[r2SCAN+rVV10 with HSE06 band edges] antifluorite K2PtCl6, point defect S_{Cl}: PL FWHM (300 K, hole capture, initial charge -1) = 0.40 eV